{"compound": "KNa2SbF6", "space_group": "R3", "method": "r2SCAN shifted to the HSE06 gap", "long-wavelength index of refraction": 1.52, "ε_inf": 2.31, "n at 589 nm": 1.54, "birefringence Δn at long wavelengths": 0.040, "Δn(589 nm)": 0.044, "Abbe number": 38}
{"compound": "monoclinic GaAlO3", "system": "point defect F_O, 4i site, fractional coordinates 0.17, 0, 0.62, growth regime where this defect forms most readily", "method": "r2SCAN with HSE06 band edges", "remark": "further charges may be stable", "defect formation energy at the valence band maximum (q = +1) [eV]": -2.51, "defect formation energy at the valence band maximum (q = -1) [eV]": 7.66}